First-principles data

| formula | symmetry | theory | remark | result |
|---|---|---|---|---|
| a-Al<sub>0.65</sub>Ti<sub>0.19</sub>La<sub>0.16</sub>O<sub>1.59</sub> | - | r2SCAN+rVV10 | a learned potential made the glass | volumetric mass density 3.98 g/cm3 |
| monoclinic Ni<sub>3</sub>RuSi<sub>4</sub> | Pm, #6 | DFT-r2SCAN | - | ρλ product along the least favorable axis 52.7 ×10⁻¹⁶ Ω m² |